## C₁₅H₁₂Cl₂N₂O₃ (No. 9)
r2SCAN+rVV10 shifted to the HSE06 gap results
refractive index in the long-wavelength limit: 1.88
electronic contribution to the dielectric constant: 3.53
refractive index n (λ = 589 nm): 1.98
optical birefringence (λ → ∞): 0.529
birefringence Δn at 589 nm: 0.668
Abbe value: 9.5